{"formula": "HfV2O6", "sg": "C2/m", "xc": "r²SCAN+U", "theoretical Kane energy EP of the lowest direct interband transition [eV]": 0.02, "theoretical absorption onset relative to the band gap [eV]": 0.13, "Δn(589 nm)": 0.167, "index of refraction at 589 nm": 2.22}